Simulation summary

Eu2In2O2S3 in No. 12 by PBE+U → cell volume V 384.1 Å³, number of atoms in the cell 18, volume per atom 21.34 Å³
InPuO4 in No. 65 by DFT-r2SCAN → volume of the unit cell (Z = 2) 164.2 Å³